Simulation summary

compound, symmetry, functional, result
CaSnF6, #225, r2SCAN+rVV10, conventional cell volume 593.3 Å³; number of formula units Z 4
La4N2Se3, #58, MACE-MPA-0 (machine-learned potential), conventional cell volume 475.4 Å³; number of atoms in the cell 18